Calculated properties

| formula | symmetry | theory | unit cell volume (24 atoms) [Å³] |
|---|---|---|---|
| TiSe2 | Pbca | MACE-MPA-0 (machine-learned potential) | 482.6 |